P2TeO8 [Pnnm], started as P21/c by MACE-MPA-0+D3(BJ) (machine-learned potential) → relative total energy (Pnnm phase taken as zero) 0.00 meV/atom